Computed values

| compound | space group | method | result |
|---|---|---|---|
| AsNSr3 | Pnma | PBE | volume of the unit cell (Z = 4) 535.4 Å³ |
| Ag2Al8Cu2NiPt3 | Fmm2 | EAM (force field) | unit cell volume (64 atoms) 961.6 Å³ |